Simulation summary

r2SCAN + SOC run on YAgMgTe3 (P21/m), electrons (remark: The undoped crystal's own electrons and holes change the coefficient by 10 μV/K or more up to 10¹⁹ per cm³ at 900 K, and the second set's often at heavier doping and lower temperature too. Those values hang on the gap, and on giving electrons and holes the same relaxation time. r2SCAN usually makes a gap too narrow. HSE06 gives these bands a gap of 0.89 eV) finished: Seebeck coefficient at 600 K (doping 1e+18 per cm³) = -486 μV/K, Seebeck coefficient at 600 K (doping 1e+19 per cm³) = -298 μV/K, Seebeck coefficient at 600 K (doping 1e+20 per cm³) = -118 μV/K
r2SCAN + SOC run on Ba2Ta2O7 (C2/m), electrons finished: Seebeck coefficient at 600 K (doping 1e+18 per cm³) = -506 μV/K, Seebeck coefficient at 600 K (doping 1e+19 per cm³) = -310 μV/K, Seebeck coefficient at 600 K (doping 1e+20 per cm³) = -132 μV/K
r2SCAN + SOC run on β-disodium disulfide, holes finished: Seebeck coefficient at 600 K (doping 1e+18 per cm³) = 771 μV/K, Seebeck coefficient at 600 K (doping 1e+19 per cm³) = 573 μV/K, Seebeck coefficient at 600 K (doping 1e+20 per cm³) = 376 μV/K, Seebeck coefficient at 600 K (doping 1e+21 per cm³) = 187 μV/K
HSE06 + SOC run on CdC6O4Cl2·3H2O (C2/c), holes (remark: The holes are so heavy that they may hop rather than move in bands, which the calculation assumes) finished: Seebeck coefficient at 600 K (doping 1e+18 per cm³) = 746 μV/K, Seebeck coefficient at 600 K (doping 1e+19 per cm³) = 548 μV/K, Seebeck coefficient at 600 K (doping 1e+20 per cm³) = 349 μV/K, Seebeck coefficient at 600 K (doping 1e+21 per cm³) = 148 μV/K
r2SCAN + SOC run on Rb2KInF6 (P21/c), electrons finished: Seebeck coefficient at 600 K (doping 1e+18 per cm³) = -513 μV/K, Seebeck coefficient at 600 K (doping 1e+19 per cm³) = -317 μV/K, Seebeck coefficient at 600 K (doping 1e+20 per cm³) = -138 μV/K
HSE06 + SOC run on Sr3SiO (Imma), electrons finished: Seebeck coefficient at 600 K (doping 1e+18 per cm³) = -463 μV/K, Seebeck coefficient at 600 K (doping 1e+19 per cm³) = -276 μV/K, Seebeck coefficient at 600 K (doping 1e+20 per cm³) = -115 μV/K